1. zircon-type ScPO4 (I41/amd), electrons: r2SCAN+SOC maximum power factor divided by relaxation time at 300 K 32 ×10¹⁰ W/(m K² s), maximum power factor divided by relaxation time at 600 K 38 ×10¹⁰ W/(m K² s), maximum power factor divided by relaxation time at 900 K 36 ×10¹⁰ W/(m K² s)
2. IrRh₃La₂Ge₄ (P4̄m2, tetragonal): r²SCAN interband imaginary permittivity ε″ at 3 eV 11, interband imaginary permittivity ε″ at 5 eV 8.7
3. GaAu₄Ca₂Ge₃ (P4̄m2, tetragonal), at 4 GPa: GGA-PBEsol (remark: doubtful: the average over energy may be far from the value at the Fermi level itself, and can even change the other way) DOS within ~0.2 eV of EF 0.383 states/eV per atom
4. CdZnSb4 (F222), (131) surface: r2SCAN+rVV10 γ_surf 0.5 J/m²
5. SrNb6O16 (Amm2): r²SCAN (remark: has imaginary modes) high-frequency dielectric constant 5.73, refractive index 2.39, optical birefringence 0.367, below-bandgap Fresnel reflectance 0.169, electronic dipole polarizability 43.4 Å³ per formula unit, highest polar longitudinal optical phonon frequency 942 cm⁻¹
6. C16H12ClNO2S (Cc): r2SCAN+rVV10 me* 18.00 m0
7. AlNiHf₄ (I422, tetragonal): GGA-PBEsol E_form -0.3 eV atom⁻¹
8. CuSrGe (P6₃/mmc, hexagonal): HSEsol single-crystal elastic constant C33 93.13 GPa, single-crystal elastic constant C44 32.21 GPa, VRH Poisson's ratio 0.392, longitudinal sound speed in the polycrystalline material 3.770 km s⁻¹, speed of sound (shear waves, polycrystal) 1.587 km s⁻¹, Debye temperature (elastic) 187.9 K
9. Au₃RbS₂ (P3̄m1, trigonal): r2SCAN+rVV10 average on-site force constant of Rb 16 N/m, average on-site force constant of Au 120 N/m, average on-site force constant of S 156 N/m
10. Ru₂V (Immm, orthorhombic), -0.8% biaxial strain in the (100) plane: r²SCAN softest optical mode frequency at q = 0 (negative if unstable) 84.56 cm⁻¹
11. Ti₃TaSi₄C₈ (R3m, rhombohedral), at 8 GPa: r²SCAN a 3.148 Å, unit-cell edge length c 63.85 Å, crystal density 4.846 g/cc, avg. NN distance rNN 1.913 Å, minimum distance from Si to its nearest neighbors 1.871 Å, distance from Si to its farthest first-shell neighbor 1.910 Å
12. CoCrSe2 (Pmm2), at 600 K: r2SCAN+rVV10 frequency ω at which the normalized cumulative κL reaches 50% 44 cm⁻¹, frequency ω at which the normalized cumulative κL reaches 90% 100 cm⁻¹